Compound  Symmetry  Theory  Result
monoclinic AlNbO₄  C2/m, No. 12  r²SCAN  electron Fröhlich coupling constant α 3.11; large electron polaron binding energy 300.2 meV; Fröhlich polaron coupling constant αh of valence-band holes 4.37; Fröhlich polaron binding energy for holes 432.2 meV; high-frequency relative permittivity used in polaron modelling 3.90; ε_static (polaron model input) 12.4
Ag1 O6 Sb1 Te1  P3̄1c, No. 163  r²SCAN  electron Fröhlich coupling constant α 1.42; large electron polaron binding energy 68.7 meV; Fröhlich polaron mass for electrons 0.444 m0
BaZnO2  P3121  r²SCAN  electron Fröhlich coupling constant α 1.93; large electron polaron binding energy 100.5 meV; Fröhlich polaron mass for electrons 0.569 m0; Fröhlich polaron coupling constant αh of valence-band holes 5.43; Fröhlich polaron binding energy for holes 299.4 meV; effective mass of the large hole polaron 15.734 m0